According to r2SCAN, Ga8O11 in P21/m has a total magnetic moment of 0.00 μB/formula unit.
At the r2SCAN level, orthorhombic CoFeSi4 in Cmce shows a total magnetic moment of 1.00 μB/formula unit.
According to HSE06, tetragonal Ni2FeMg5O8 in P4/mmm (remark: not the ground state) has a total magnetic moment of 8.0 μB/formula unit.
According to r²SCAN+U, monoclinic VCuKCl5 in C2/c has a total magnetic moment of 2.0 μB/formula unit.
According to LDA, 2H-vanadium(IV) sulfide has a total magnetic moment of 0.00 μB/formula unit.
At the r2SCAN level, MnIrCoGe in F-43m shows a total magnetic moment of 5.01 μB/formula unit.
At the r²SCAN+rVV10 level, Ti5As2 in Cmmm shows a total magnetic moment of 0.00 μB/formula unit.
At the r2SCAN level, CuAu2Zn in Fm-3m shows a total magnetic moment of 0.00 μB/formula unit.